Computed values

Q: What does r²SCAN+rVV10 give for orthorhombic AgTlPo (space group Pnma, No. 62)?
A: The average volume per atom is 29.3 Å3/atom.

Q: What does HSE06 give for tetragonal (NH₄)₂VO(P₂O₇) (space group P4bm, No. 100)?
A: The electronic contribution to the dielectric constant is 2.55, the refractive index (RI) is 1.60, the double refraction is 0.059, the below-gap reflectance is 0.053 and the α_el is 15.8 Å³ per formula unit.